First-principles data

When HfTiNbGa in P4mm is calculated with GGA-PBEsol, the DOS within ~0.2 eV of E$_{F}$ is 0.994 states/eV per atom, the average electron speed at the Fermi level is 3.411 10⁵ m/s, the Hill shear modulus is 47.43 GPa, the modulus of elasticity (Hill average) is 127.1 GPa, the elastic tensor component C$_{11}$ is 173.1 GPa and the elastic tensor component C$_{12}$ is 130.9 GPa.
When Sc$_{2}$Zr$_{2}$CoNiZn$_{2}$ in I4mm (at p = 8 GPa) is calculated with MS-B86bl (remark: doubtful: the average over energy may be far from the value at the Fermi level itself, and can even change the other way), the DOS within ~0.2 eV of E$_{F}$ is 0.774 states/eV per atom.
We ran HSE12s on MnRhP in P$\bar{6}$2m and found that its DOS within ~0.2 eV of E$_{F}$ is 0.294 states/eV per atom, its near-E$_{F}$ spin polarization is 7.94 % and its maximum site-projected spin moment is 4.439 μ_B.
We ran GGA-PBEsol on MnCo$_{2}$PdNi$_{4}$ in Pmmm and found that its DOS within ~0.2 eV of E$_{F}$ is 1.436 states/eV per atom, its near-E$_{F}$ spin polarization is -42.94 %, its maximum site-projected spin moment is 2.901 μ_B, its magnetocrystalline anisotropy energy (positive for an easy axis) is -0.047 meV per atom, its magnetocrystalline anisotropy energy density (positive for an easy axis) is -0.671 MJ/m³ and its atomic orbital magnetic moment (most magnetic element) is 0.005 μ_B.
When Hf$_{4}$Ru$_{5}$Zn in P4/mmm is calculated with vdW-DF3-opt1, the DOS within ~0.2 eV of E$_{F}$ is 0.344 states/eV per atom.
When the (101) surface of Ti4CoSn in P4/mcc (4.0 Å film) is calculated with LDA, the DOS within ~0.2 eV of E$_{F}$ is 1.558 states/eV per atom.
We ran LAK on La$_{3}$LuBiSb$_{3}$ in Amm2 and found that its DOS within ~0.2 eV of E$_{F}$ is 0.096 states/eV per atom.
We ran LDA on a sheet of NbMoS2Se2 in Cm (1 layer) and found that its DOS within ~0.2 eV of E$_{F}$ is 0.590 states/eV per atom.
We ran r²SCAN+rVV10 on omega-Ti (+1.2% shear, axes [11$\bar{2}$0] and [1$\bar{1}$00]) and found that its DOS within ~0.2 eV of E$_{F}$ is 0.833 states/eV per atom and its average electron speed at the Fermi level is 2.160 10⁵ m/s.
When NiVF$_{6}$ in R$\bar{3}$ is calculated with BEEF-vdW (remark: not the ground state), the DOS within ~0.2 eV of E$_{F}$ is 0.695 states/eV per atom, the near-E$_{F}$ spin polarization is 99.38 % and the maximum site-projected spin moment is 1.704 μ_B.
When TiSTe in P$\bar{6}$m2 (lattice fixed to that of MoSTe) is calculated with r²SCAN+D3(BJ)+SOC, the DOS within ~0.2 eV of E$_{F}$ is 0.890 states/eV per atom and the maximum absolute site-resolved orbital moment m$_{orb}$ is 0.106 μ_B.
We ran r²SCAN on a (110) film of Ti2TaIr (about 9 Å thick, with Rh for the outermost Ir) and found that its DOS within ~0.2 eV of E$_{F}$ is 0.878 states/eV per atom.
We ran rev-vdW-DF2 on HfSnS$_{3}$Se in Cm (uniaxially strained by -1.6% along [010]) and found that its DOS within ~0.2 eV of E$_{F}$ is 0.159 states/eV per atom, its energy difference ΔE with respect to the unstrained lattice is 1.663 meV per atom and its σ$_{uniaxial}$ (tensile > 0) is -1.556 GPa.
When ZrMoGe$_{4}$ in Cmmm is calculated with HISS, the DOS within ~0.2 eV of E$_{F}$ is 0.296 states/eV per atom.
When NbCoGa$_{2}$ in P4/mmm (uniaxially strained by -2% along [100]) is calculated with SCAN+rVV10, the DOS within ~0.2 eV of E$_{F}$ is 0.387 states/eV per atom, the average electron speed at the Fermi level is 4.985 10⁵ m/s, the near-E$_{F}$ spin polarization is -3.13 % and the maximum site-projected spin moment is 0.843 μ_B.
We ran GGA-PBEsol on SnPbGe$_{4}$ in Imm2 (+2.25% shear, axes [010] and [100]) and found that its DOS within ~0.2 eV of E$_{F}$ is 0.177 states/eV per atom, its energy difference ΔE with respect to the unstrained lattice is 0.772 meV per atom and its shear stress is 0.397 GPa.
We ran rev-vdW-DF2 on MgTaSb in P4/nmm and found that its DOS within ~0.2 eV of E$_{F}$ is 0.753 states/eV per atom.
We ran LDA on CoPtNiSi3 in Pmm2 (-0.5% (100) biaxial strain) and found that its DOS within ~0.2 eV of E$_{F}$ is 0.551 states/eV per atom.
We ran r²SCAN on AgCu in P4/mmm (-2.25% uniaxial deformation along [110], cell otherwise fixed) and found that its DOS within ~0.2 eV of E$_{F}$ is 0.272 states/eV per atom, its average electron speed at the Fermi level is 10.54 10⁵ m/s, its energy difference ΔE with respect to the unstrained lattice is 4.233 meV per atom and its σ$_{uniaxial}$ (tensile > 0) is -4.025 GPa.
When TaIr$_{3}$ in P6$_{3}$/mmc (lattice fixed to that of TaNi$_{3}$) is calculated with r²SCAN, the DOS within ~0.2 eV of E$_{F}$ is 0.247 states/eV per atom.
We ran optB88-vdW on MgMoRu2 in P4/mmm and found that its DOS within ~0.2 eV of E$_{F}$ is 0.545 states/eV per atom and its average electron speed at the Fermi level is 3.719 10⁵ m/s.
When the (10$\bar{1}$0) surface of RhNi$_{2}$Te$_{6}$ in P$\bar{3}$1m (11.6 Å thin film) is calculated with HSE (remark: doubtful: the cells may differ in a second way, such as a distortion that only some of them made, so their differences needn't come from the stated change), the DOS within ~0.2 eV of E$_{F}$ is 0.291 states/eV per atom.
When ScV2 in P6/mmm (+3% biaxial strain in the (0001) plane) is calculated with r²SCAN, the DOS within ~0.2 eV of E$_{F}$ is 0.798 states/eV per atom, the average electron speed at the Fermi level is 3.198 10⁵ m/s, the energy difference ΔE with respect to the unstrained lattice is 22.37 meV per atom and the average in-plane stress (σ$_{xx}$ + σ$_{yy}$)/2 (tensile > 0) is 7.115 GPa.
When Y$_{4}$AuAsSe$_{2}$ in P2/m (uniaxially strained by +1.6% along [010]) is calculated with GGA-PBEsol, the DOS within ~0.2 eV of E$_{F}$ is 0.525 states/eV per atom, the energy difference ΔE with respect to the unstrained lattice is 1.459 meV per atom and the σ$_{uniaxial}$ (tensile > 0) is 1.302 GPa.